r²SCAN predicts that tetragonal ZnRu4Hf3 (P4/mmm) has an energy above the convex hull of 20 meV per atom, a cohesive energy of 6.38 eV atom⁻¹, a total density of states (TDOS) at E_F of 0.41 per eV per atom, a bare Sommerfeld coefficient of 7.76 mJ/(mol K²), a volumetric mass density of 13.06 g/cc and a heat of formation with spin-orbit effects included of -0.664 eV atom⁻¹. r²SCAN gives orthorhombic CoMnB3 (Cmcm) an energy above the convex hull of 28 meV per atom, a cohesive energy of 5.60 eV atom⁻¹, a total density of states (TDOS) at E_F of 0.30 per eV per atom, a bare Sommerfeld coefficient of 3.50 mJ/(mol K²) and a volumetric mass density of 6.31 g/cc. PBEsol+DMFT gives Ca2CoNi3P4 (P-4m2) a Sommerfeld constant of 26.49 mJ/(mol K²). PBEsol+DMFT predicts that trigonal Fe4WTa (P-3m1) has a Sommerfeld constant of 39.054 mJ/(mol K²). PBEsol+DMFT at 600 K with a fixed double counting predicts that orthorhombic GaTi6C4 (Cmcm) has a magnetic-ion character at the poorer band edge in DMFT, set to 0 if gapless or if a wide band determines the gap of 0.00 % and an electronic heat capacity coefficient by DMFT of 14.5 mJ/(mol K²). r²SCAN predicts that orthorhombic CoLa2B10 (Pbam) has an energy above the convex hull of 0.0 meV per atom, a cohesive energy of 6.35 eV atom⁻¹, a total density of states (TDOS) at E_F of 0.21 per eV per atom, a bare Sommerfeld coefficient of 6.4 mJ/(mol K²) and a volumetric mass density of 5.46 g/cc. PBEsol+DMFT predicts that orthorhombic Ni3PdCo (Imm2) (+2.4% uniaxial strain along [001], other dimensions held) has a Sommerfeld constant of 142.80 mJ/(mol K²). r²SCAN gives orthorhombic AuHf3C (Cmcm) an energy above the convex hull of 0.0 meV per atom, a cohesive energy of 6.79 eV atom⁻¹, a total density of states (TDOS) at E_F of 0.43 per eV per atom, a bare Sommerfeld coefficient of 5.10 mJ/(mol K²), a volumetric mass density of 14.21 g/cc and a heat of formation with spin-orbit effects included of -0.792 eV atom⁻¹. When SrFeO3 (perovskite, Pm-3m) is measured, the density is 5.488 g/cm³ (from unit-cell volume). r2SCAN+U gives monoclinic strontium ferrate(IV) (SrFeO3) (C2/m) an energy above the convex hull of 24 meV per atom, a total density of states (TDOS) at E_F of 0.06 per eV per atom, a bare Sommerfeld coefficient of 0.75 mJ/(mol K²) and a volumetric mass density of 5.39 g/cc. r²SCAN gives tetragonal Ga4ZnAu3Ba2 (P-4m2) an energy above the convex hull of 32 meV per atom, a cohesive energy of 3.28 eV atom⁻¹, a total density of states (TDOS) at E_F of 0.54 per eV per atom, a bare Sommerfeld coefficient of 12.8 mJ/(mol K²), a volumetric mass density of 8.88 g/cc and a heat of formation with spin-orbit effects included of -0.582 eV atom⁻¹. PBEsol+DMFT predicts that monoclinic copper(II) sulfide (CuS) (C2/m) has a Sommerfeld constant of 1.640 mJ/(mol K²). r2SCAN, harmonic, at constant volume gives Ba2LaAuO6 (C2/m) (element: Au) a C_v (r2SCAN, harmonic, T = 298 K) of 208 J/(mol K). r²SCAN predicts that tetragonal Pd7LaAs2 (I4/mmm) has an energy above the convex hull of 76 meV per atom, a cohesive energy of 4.39 eV atom⁻¹, a total density of states (TDOS) at E_F of 0.41 per eV per atom, a bare Sommerfeld coefficient of 9.6 mJ/(mol K²) and a volumetric mass density of 9.76 g/cc. PBEsol+DMFT predicts that cubic HgFe4Ta (F-43m) has a Sommerfeld constant of 87.42 mJ/(mol K²). r²SCAN gives trigonal Ga2Zn2CaSr (P-3m1) an energy above the convex hull of 0.0 meV per atom, a cohesive energy of 2.54 eV atom⁻¹, a total density of states (TDOS) at E_F of 0.29 per eV per atom, a bare Sommerfeld coefficient of 4.14 mJ/(mol K²) and a volumetric mass density of 4.87 g/cc. r2SCAN+rVV10 gives NiVTe5 (Cmcm) an energy above the convex hull of 77 meV per atom, a cohesive energy of 3.46 eV atom⁻¹, a total density of states (TDOS) at E_F of 0.32 per eV per atom, a bare Sommerfeld coefficient of 5.32 mJ/(mol K²), a volumetric mass density of 7.01 g/cc and a heat of formation with spin-orbit effects included of -0.259 eV atom⁻¹.